Simulation summary

Task: estimate the hybrid DFT (HSE06) result for a F atom occupying an O lattice site (F_O) in ErBi2O4Cl (P4/mmm, tetragonal) (remark: 4f levels left out).
Answer: donor level (0/+1) above Ev 2.45 eV and donor level (0/+1) below Ec 0.00 eV

Q: What does r²SCAN+rVV10 with HSE06 band edges give for an O atom occupying an As lattice site (O_As) in SrCa8As6 (R-3, rhombohedral)?
A: The donor level (0/+1) above Ev is 1.44 eV, the donor level (0/+1) below Ec is 0.61 eV, the acceptor level (−1/0) above Ev is 1.93 eV and the acceptor level (−1/0) below Ec is 0.12 eV.

Q: What does hybrid DFT (HSE06) give for H on O's site in amorphous GeO2 (mean over sites) (remark: this method failed its lab check; a learned potential made the glass)?
A: The donor level (0/+1) above Ev is 3.80 eV, the donor level (0/+1) below Ec is 1.42 eV, the acceptor level (−1/0) above Ev is 3.89 eV, the acceptor level (−1/0) below Ec is 1.33 eV, the transition level (−1/+1) above Ev is 3.85 eV and the transition level (−1/+1) below Ec is 1.38 eV.

Task: estimate the DFT (r2SCAN) result for interstitial Ca in amorphous Al2O3 (mean over sites) (remark: the same calculation in HSE06 failed its lab check; a learned potential made the glass).
Answer: double donor level (+1/+2) above Ev 3.89 eV, donor level (0/+1) above Ev 3.69 eV and transition level (0/+2) above Ev 3.79 eV

Task: estimate the PBE0 result for a vacancy of O next to a vacancy of Y in cubic Y2O3 (Ia-3) (remark: the host may rearrange around v_O–v_Y(+3); the host may rearrange around v_O–v_Y(+2)).
Answer: triple donor level (+2/+3) above Ev 0.89 eV

Q: What does hybrid DFT (HSE06) give for La on Sr's site in Sr3W2O9 (C2/c) (site 4e at 0 0.24 0.25) (remark: further charges may be stable)?
A: The donor level (0/+1) above Ev is 3.96 eV and the donor level (0/+1) below Ec is 0.33 eV.

Task: estimate the r²SCAN+rVV10 with HSE06 band edges result for a N atom occupying a Se lattice site (N_Se) in Hg2P2Se6 (C2/c, monoclinic) (8f site at (0.13, 0.2, 0.61)) (remark: further charges may be stable).
Answer: acceptor level (−1/0) above Ev 0.42 eV and acceptor level (−1/0) below Ec 1.47 eV

Task: estimate the DFT (r2SCAN) result for the Ga–Al complex (Ga_Hf–Al_Zr) in ordered Hf0.5Zr0.5O2 (Pc, monoclinic) (ordered mixed crystal) (remark: the host may rearrange around Al_Zr–Ga_Hf(0)).
Answer: transition level (−2/0) above Ev 0.53 eV

Task: estimate the PBE0 result for Sn on In's site next to a vacancy of Ga in InGaZnO4 (P2/m) (an ordered alloy) (remark: Sn_In–v_Ga(+3) can rearrange into a lower defect; the host may rearrange around Sn_In–v_Ga(+3); Sn_In–v_Ga(+2) can rearrange into a lower defect; the host may rearrange around Sn_In–v_Ga(+2)).
Answer: triple donor level (+2/+3) above Ev 0.80 eV

Task: estimate the hybrid DFT (HSE06) result for a F atom occupying a Se lattice site (F_Se) in Zr3Sn2Se8 (C2/m, monoclinic) (site multiplicity 4, Wyckoff letter i, coordinates 0.38, 0, 0.56).
Answer: donor level (0/+1) above Ev 0.90 eV and donor level (0/+1) below Ec 0.00 eV

Task: estimate the hybrid DFT (HSE06) result for a F atom occupying a Te lattice site (F_Te) in ScInTe3 (Cmc21, orthorhombic) (Wyck. 4a, frac. coords. 0 0.4 0.69).
Answer: donor level (0/+1) above Ev 0.37 eV, donor level (0/+1) below Ec 0.79 eV, acceptor level (−1/0) above Ev 0.57 eV and acceptor level (−1/0) below Ec 0.59 eV

Q: What does r²SCAN with HSE06 band edges give for a vacancy on the Zn sublattice (V_Zn) in ordered Mg0.25Zn0.75Se (P-43m, cubic)?
A: The double acceptor level (−2/−1) above Ev is 1.26 eV and the double acceptor level (−2/−1) below Ec is 1.37 eV.

Task: estimate the hybrid DFT (HSE06) result for Ca on Na's site in RbNaS (P4/nmm) (remark: further charges may be stable).
Answer: donor level (0/+1) above Ev 3.39 eV and donor level (0/+1) below Ec 0.08 eV

Task: estimate the r²SCAN with HSE06 band edges result for an interstitial H atom (H_i) in YZn3N3 (P63/mmc, hexagonal).
Answer: donor level (0/+1) above Ev 1.84 eV and donor level (0/+1) below Ec 0.01 eV

Task: estimate the r²SCAN+rVV10 with HSE06 band edges result for a vacancy on the Br sublattice (V_Br) in LaSbS2Br2 (P21/c, monoclinic) (Wyck. 4e, frac. coords [0.42, 0.12, 0.37]) (remark: further charges may be stable).
Answer: donor level (0/+1) above Ev 2.21 eV, donor level (0/+1) below Ec 0.77 eV, acceptor level (−1/0) above Ev 2.35 eV and acceptor level (−1/0) below Ec 0.64 eV

Task: estimate the DD-RSH-CAM result for a Nb atom occupying a W lattice site (Nb_W) in wolframite-type magnesium tungsten oxide (P2/c, monoclinic).
Answer: acceptor level (−1/0) above Ev 2.16 eV and acceptor level (−1/0) below Ec 4.00 eV

Task: estimate the r²SCAN with HSE06 band edges result for Ga on P's site in wurtzite GaP (P63mc).
Answer: donor level (0/+1) above Ev 0.32 eV, donor level (0/+1) below Ec 1.85 eV, acceptor level (−1/0) above Ev 0.70 eV, acceptor level (−1/0) below Ec 1.46 eV, double acceptor level (−2/−1) above Ev 1.19 eV and double acceptor level (−2/−1) below Ec 0.97 eV

Q: What does r²SCAN+rVV10 with HSE06 band edges give for N on Te's site in Cd4Te3Se (P-43m)?
A: The acceptor level (−1/0) above Ev is 0.08 eV and the acceptor level (−1/0) below Ec is 1.36 eV.

Task: estimate the r²SCAN with HSE06 band edges result for a N atom occupying an O lattice site (N_O) in hafnium orthosilicate (HfSiO4) (I41/amd, tetragonal).
Answer: donor level (0/+1) above Ev 1.12 eV and donor level (0/+1) below Ec 6.12 eV

Task: estimate the hybrid DFT (HSE06) result for N on Te's site in SrLaSbTe (R3m).
Answer: acceptor level (−1/0) above Ev 0.03 eV and acceptor level (−1/0) below Ec 0.89 eV

Task: estimate the r²SCAN with HSE06 band edges result for B vacancy in cubic BAs (F-43m) (remark: further charges may be stable).
Answer: acceptor level (−1/0) above Ev 0.77 eV, acceptor level (−1/0) below Ec 1.06 eV, double acceptor level (−2/−1) above Ev 1.24 eV and double acceptor level (−2/−1) below Ec 0.60 eV

Task: estimate the DFT (r2SCAN) result for the vacancy–Ge complex (V_Si–Ge_Si) in 4H-silicon carbide (remark: Ge_Si–v_Si(+1) can rearrange into a lower defect; Ge_Si–v_Si(0) can rearrange into a lower defect; Ge_Si–v_Si can rearrange into a lower defect; at or just beyond a band edge in HSE06).
Answer: donor level (0/+1) above Ev -0.15 eV

Task: estimate the DFT (r2SCAN) result for a gallium–arsenic divacancy (V_Ga–V_As) in CuAu-I ordered In0.5Ga0.5As (P-4m2, tetragonal) (ordered mixed crystal) (remark: at or just beyond a band edge in HSE06).
Answer: donor level (0/+1) above Ev -0.07 eV

Q: What does hybrid DFT (HSE06) give for a vacancy on the O site (V_O) in amorphous La18.18Hf18.18O63.64 (at.%) (mean across sites) (remark: this method failed its lab check; a learned potential made the glass)?
A: The double acceptor level (−2/−1) above Ev is 4.79 eV, the double acceptor level (−2/−1) below Ec is 0.55 eV, the transition level (−2/0) above Ev is 4.69 eV and the transition level (−2/0) below Ec is 0.64 eV.